1. dilithium tungstate-IV, at 300 K: DFT (r2SCAN) phonon frequency at 50% of cumulative κ_lat (grain size 100 nm) 66 1/cm, phonon frequency at 90% of cumulative κ_lat (grain size 100 nm) 283 1/cm
2. LiNb3O8 (space group Cm), at 300 K: DFT (r2SCAN) phonon frequency at 50% of cumulative κ_lat (grain size 100 nm) 74 1/cm, phonon frequency at 90% of cumulative κ_lat (grain size 100 nm) 328 1/cm